Formula; Space group; System; Functional; Remark; Result
Ta₃Nb; Fm3̄m; -; r2SCAN; -; "elastic constant (C11) 267 GPa; elastic constant (C12) 160 GPa; elastic constant (C44) 60.9 GPa"
Ca₃TiNb₃N₈; R3̄m; -; r2SCAN; -; bulk modulus 185 GPa
low quartz (SiO₂); -; arsenic-magnesium pair (As_Si–Mg_Si); HSE06; "As_Si–Mg_Si(-3) has rearranged away from the named sites; the host may rearrange around As_Si–Mg_Si(-3); As_Si–Mg_Si(-3) may not be converged"; "transition level above valence band (-1/-3) 6.45 eV; transition level below conduction band (-1/-3) 1.33 eV"
film of Ag₂O (110) on Sc₂O₃ (110); -; -; r2SCAN+rVV10; -; "work of separation 1.49 J/m²; shortest distance across 2.09 Å; interface dipole 0.0377 eV"
Sc₂Ni₂Ge₃; Cmcm; -; BLYP; -; density of states within about 0.4 eV of the Fermi level 0.469 states/eV per atom
PrNi₉Si₂; I4₁/amd; -; r2SCAN; -; "interband ε2 (0.5 eV) 88; interband ε2 (0.75 eV) 72; interband ε2 (1 eV) 58; interband ε2 (1.25 eV) 46; interband ε2 (1.5 eV) 38; interband ε2 (2 eV) 23"
SiAsH; Pm; -; r2SCAN+rVV10 shifted to the HSE06 gap; -; "computed onset above band gap 0.65 eV; onset of direct absorption at 10 per μm 3.71 eV; direct absorption at 589 nm 0.00 per μm; efficiency of an ideal solar cell 0.5 μm thick by direct absorption 5.3 %"
Ti₃FeRu₄; P4/mmm; -; r2SCAN; -; bulk modulus 229 GPa
CsBrO₃; R3m; hole carriers; HSE06 + SOC; -; "Seebeck coefficient at 600 K (doping 1e+18 per cm³) 707 μV/K; Seebeck coefficient at 600 K (doping 1e+19 per cm³) 509 μV/K; Seebeck coefficient at 600 K (doping 1e+20 per cm³) 314 μV/K; Seebeck coefficient at 600 K (doping 1e+21 per cm³) 148 μV/K"
IrNi₇; Fm3̄m; -; PBEsol+SOC; -; "density of states within about 0.2 eV of the Fermi level 1.798 states/eV per atom; largest spin moment on one atom 0.778 μB; largest orbital moment on one atom, in size 0.068 μB"
ZrMn₂Ni₉; P4/mmm; -; r2SCAN; -; "mean Bader basin volume (Zr) 11.8 Å³; mean Bader basin volume (Mn) 10.2 Å³; mean Bader basin volume (Ni) 12.1 Å³"
Y₃AmV₄O₁₆; C222; -; r2SCAN; -; site moments (Am) 5.40 μB
BaMg₃Sn₂; C2/m; -; HSE06 + SOC; -; "undoped carriers of each sign (300 K) 3.2e+20 per cm³; undoped carriers of each sign (600 K) 3.8e+20 per cm³; undoped carriers of each sign (900 K) 4.8e+20 per cm³"
Ti₂Fe₂RhIrAl₂; P4̄m2; -; r2SCAN; -; "energy above hull 0.0 meV/atom; cohesive energy 5.56 eV/atom; density 8.84 g/cm³; formation energy with spin-orbit coupling -0.755 eV/atom"
Ba₃Nb₂O₂(PO₄)₄; P1̄; -; r2SCAN; -; "shear modulus 24.8 GPa; Young's modulus 64.6 GPa; Poisson ratio 0.30; density 4.08 g/cm³; hydrostatic bulk modulus 51.3 GPa; universal anisotropy index 1.9"
Li₂MnGeBr₆; R3; -; r2SCAN+U+rVV10; -; "nearest neighbours (Li–Br) 2.66 Å; nearest neighbours (Mn–Br) 2.66 Å; nearest neighbours (Ge–Br) 2.75 Å"